DFT results

Crystal	Symmetry	Functional	Unit-cell volume [Å³]	Number of atoms in the cell	Volume per atom [Å³]
PtAg5	No. 123	mBEEF	100.8	6	16.80
LaRuZn4	No. 51	DFT-r2SCAN	219.4	12	18.28